First-principles data

Formula	Symmetry	Functional	Result
Pd4Pt2Ge3	Amm2	r²SCAN	unit cell volume 275.0 Å³; number of atoms in the cell 18
Sc2InS	R-3m	SOGGA	unit cell volume (hexagonal axes, Z = 3) 240.9 Å³
KCuZrTe3	P21/m	r²SCAN	unit cell volume (12 atoms) 367.6 Å³; volume per atom 30.63 Å³
CoGeNS2	P-3m1	r2SCAN+rVV10	volume of the conventional unit cell 139.3 Å³; number of atoms in the cell 10